Calculated properties

Formula & Symmetry & Theory & Result & lab value \\
\hline
La$_2$Mg$_3$Ni$_2$Al & Cm & r2SCAN & field gradient Vzz (Al) 1.33 ×10²¹ V/m²; field gradient's asymmetry (Al) 0.07; quadrupole coupling size (Al) 4.73 MHz; highest NQR line (Al) 1.42 MHz & - \\
Ga$_2$O$_3$ (gallium oxide) & R3m & r2SCAN & lowest optical phonon at the zone centre (negative if imaginary) 130.1 cm⁻¹; mean lattice thermal conductivity at 300 K 7.697 W/(m K); lattice thermal conductivity across the c axis at 300 K 7.723 W/(m K); lattice thermal conductivity along the c axis at 300 K 7.644 W/(m K); mean lattice thermal conductivity at 300 K with a single isotope of each element 7.733 W/(m K) & Ga2O3 (β, C2/m): thermal conductivity 21 W/(m K) \\